Calculated properties

1. CuAlTeSe (Cc, No. 9), substitutional fluorine impurity at the selenium site, optimal growth conditions for forming the defect: r2SCAN with HSE06 band edges (remark: further charges may be stable) formation energy with Fermi level at valence band top (charge +1) 1.39 eV, formation energy with Fermi level at valence band top (charge -1) 4.09 eV
2. La2AuAs2O (C2/m, No. 12), holes: HSE06 with spin–orbit coupling Seebeck coefficient at 900 K (doping 1e+18 per cm³) -3 μV/K, Seebeck coefficient at 900 K (doping 1e+19 per cm³) 75 μV/K, Seebeck coefficient at 900 K (doping 1e+20 per cm³) 162 μV/K
3. C14H16CuN4O5 (P-1, No. 2): r2SCAN+rVV10 formation energy -0.3 eV per atom
4. ScPdPtGa (F-43m): r2SCAN mean Bader basin volume (Sc) 9.6 Å³, mean Bader basin volume (Pd) 18.4 Å³, mean Bader basin volume (Pt) 22.4 Å³, mean Bader basin volume (Ga) 13.4 Å³